Simulation summary

## Ba2VN3 (Cmce), at 300 K
r²SCAN results
median mean free path of heat carriers: 9.7 nm
median group velocity of heat-carrying phonons: 2.4 km/s
median lifetime of heat-carrying phonons: 5.1 ps

## CaBa₄Te₅ (#166), at a temperature of 300 K
r2SCAN+rVV10 results
median mean free path of heat carriers: 23 nm
median group velocity of heat-carrying phonons: 1.5 km/s
median lifetime of heat-carrying phonons: 14 ps